DFT results

Ga2TeS2 (I4_1md) by r2SCAN+rVV10 => V_zz(Ga) -4.75 ×10²¹ V/m², electric field gradient asymmetry η at the gallium nucleus 0.60, magnitude of C_Q(Ga) 19.6 MHz, highest ν_NQR(Ga) 10.4 MHz, V_zz(Te) -54.4 ×10²¹ V/m², electric field gradient asymmetry η at the tellurium nucleus 0.41
Ba2S (P4/nmm) by r2SCAN+rVV10 => electric field gradient asymmetry η at the sulfur nucleus 0.00
Zr5W3 (P4/mmm), fixed Ta5W3 cell by DFT (PBEsol) => computed VBM–CBM gap 0.0 eV
Ag3AuTeSe (R3), (0001) in-plane biaxial strain of +1.6% by hybrid DFT (HSE06) => unit-cell parameter a 7.737 Å, cell parameter along the c axis 8.694 Å, theoretical density 8.038 g/cm3, ⟨d_NN⟩ 2.631 Å, shortest Ag–neighbor distance in the first coordination shell 2.750 Å, maximum first-shell Ag–neighbour separation r_max 3.163 Å